DFT results

Within r²SCAN+rVV10, Bi2 Mg1 Y1 (P4/nmm) is found to have a R(450 nm) of 50 %, a R(550 nm) of 49 %, a R(633 nm) of 50 % and a R(650 nm) of 50 %.
Ba1 In2 Pd4 (I4/mcm) was studied in r2SCAN, where its R(450 nm) equals 43 %, its R(550 nm) equals 50 %, its R(633 nm) equals 55 % and its R(650 nm) equals 55 %.
Ge1 In5 La2 (Pbam) was studied in r2SCAN, where its R(450 nm) equals 67 %, its R(550 nm) equals 71 %, its R(633 nm) equals 73 % and its R(650 nm) equals 73 %.
Within r2SCAN, B1 Sc2 Sn1 Y1 (P4/mmm) is found to have a R(450 nm) of 49 %, a R(550 nm) of 47 %, a R(633 nm) of 46 % and a R(650 nm) of 46 %.
SrRh2H7 (Cmmm) was studied in r2SCAN, where its R(450 nm) equals 43 %, its R(550 nm) equals 57 %, its R(633 nm) equals 58 % and its R(650 nm) equals 58 %.
Ga4 Mg1 Sr5 (P4/mmm) was studied in r2SCAN, where its R(450 nm) equals 59 %, its R(550 nm) equals 63 %, its R(633 nm) equals 64 % and its R(650 nm) equals 64 %.
Mo1 Ta1 V1 W1 (F-43m) was studied in r2SCAN, where its R(450 nm) equals 57 %, its R(550 nm) equals 57 %, its R(633 nm) equals 58 % and its R(650 nm) equals 57 %.
Within r2SCAN, Ag2 Pt1 Sc3 (Cmmm) is found to have a R(450 nm) of 29 %, a R(550 nm) of 39 %, a R(633 nm) of 53 % and a R(650 nm) of 54 %.
Within r2SCAN, Ta3Nb3B4 (Amm2) is found to have a R(450 nm) of 52 %, a R(550 nm) of 51 %, a R(633 nm) of 54 % and a R(650 nm) of 54 %.
Within r2SCAN, Au2 Ca3 Sn4 (C2/m) is found to have a R(450 nm) of 60 %, a R(550 nm) of 61 %, a R(633 nm) of 58 % and a R(650 nm) of 58 %.
Within r2SCAN, Cu8Ga3 (C2/m) is found to have a R(450 nm) of 56 %, a R(550 nm) of 66 %, a R(633 nm) of 73 % and a R(650 nm) of 74 %.
Within r2SCAN, Mg1 Sb2 Zr6 (P-62m) is found to have a R(450 nm) of 45 %, a R(550 nm) of 52 %, a R(633 nm) of 53 % and a R(650 nm) of 54 %.
BaPd3Ag2 (P6/mmm) was studied in r2SCAN, where its R(450 nm) equals 51 %, its R(550 nm) equals 54 %, its R(633 nm) equals 57 % and its R(650 nm) equals 56 %.
Sr4Zn3Sb8 (I-42m) was studied in r²SCAN+rVV10, where its R(450 nm) equals 35 %, its R(550 nm) equals 23 %, its R(633 nm) equals 45 % and its R(650 nm) equals 50 %.
Ca1 Mg4 Sn5 (P4/mmm) was studied in r2SCAN, where its R(450 nm) equals 59 %, its R(550 nm) equals 69 %, its R(633 nm) equals 87 % and its R(650 nm) equals 88 %.
Within r2SCAN, Ga4 Mg1 (Imma) is found to have a R(450 nm) of 88 %, a R(550 nm) of 87 %, a R(633 nm) of 86 % and a R(650 nm) of 87 %.
Within r2SCAN, Rh2 Sc6 Sn1 (Immm) is found to have a R(450 nm) of 46 %, a R(550 nm) of 48 %, a R(633 nm) of 54 % and a R(650 nm) of 54 %.
Within r2SCAN, As2 Ca1 Rh1 (P4/nmm) is found to have a R(450 nm) of 48 %, a R(550 nm) of 53 %, a R(633 nm) of 49 % and a R(650 nm) of 52 %.
Within r2SCAN, Ru2 Ta3 W1 (P4/mmm) is found to have a R(450 nm) of 57 %, a R(550 nm) of 58 %, a R(633 nm) of 59 % and a R(650 nm) of 59 %.
Within r2SCAN, Cu2 Zn5 (C2/c) is found to have a R(450 nm) of 65 %, a R(550 nm) of 55 %, a R(633 nm) of 45 % and a R(650 nm) of 53 %.
C2 Ge2 Ta3 V1 (P3m1) was studied in r2SCAN, where its R(450 nm) equals 49 %, its R(550 nm) equals 49 %, its R(633 nm) equals 52 % and its R(650 nm) equals 53 %.
Ag2 Cu1 (I4/mmm) was studied in r2SCAN, where its R(450 nm) equals 70 %, its R(550 nm) equals 82 %, its R(633 nm) equals 91 % and its R(650 nm) equals 91 %.
Within r²SCAN+rVV10, P1 Sb1 Sn1 (Cm) is found to have a R(450 nm) of 61 %, a R(550 nm) of 62 %, a R(633 nm) of 62 % and a R(650 nm) of 62 %.
Within r2SCAN, Mg8 Pd4 Sr1 (I4/mmm) is found to have a R(450 nm) of 60 %, a R(550 nm) of 76 %, a R(633 nm) of 79 % and a R(650 nm) of 78 %.
Sc5MgAu6 (Immm) was studied in r2SCAN, where its R(450 nm) equals 30 %, its R(550 nm) equals 38 %, its R(633 nm) equals 52 % and its R(650 nm) equals 55 %.
Within r2SCAN, La2AuGa (Amm2) is found to have a R(450 nm) of 52 %, a R(550 nm) of 57 %, a R(633 nm) of 57 % and a R(650 nm) of 57 %.
Within r2SCAN, Mg3ZrCu8 (P3m1) is found to have a R(450 nm) of 62 %, a R(550 nm) of 68 %, a R(633 nm) of 70 % and a R(650 nm) of 70 %.
Hf6RhZn5 (Immm) was studied in r2SCAN, where its R(450 nm) equals 53 %, its R(550 nm) equals 55 %, its R(633 nm) equals 54 % and its R(650 nm) equals 54 %.
Au5 Ca1 Pd2 (Pbam) was studied in r2SCAN, where its R(450 nm) equals 48 %, its R(550 nm) equals 54 %, its R(633 nm) equals 59 % and its R(650 nm) equals 59 %.
La2 Ni1 Pd1 Zn4 (Amm2) was studied in r2SCAN, where its R(450 nm) equals 58 %, its R(550 nm) equals 58 %, its R(633 nm) equals 55 % and its R(650 nm) equals 54 %.
Cu2 Sc3 Zr1 (P4mm) was studied in r2SCAN, where its R(450 nm) equals 49 %, its R(550 nm) equals 57 %, its R(633 nm) equals 57 % and its R(650 nm) equals 57 %.
Within r2SCAN, Ba1 Pd1 Zn2 (Cmcm) is found to have a R(450 nm) of 45 %, a R(550 nm) of 57 %, a R(633 nm) of 61 % and a R(650 nm) of 62 %.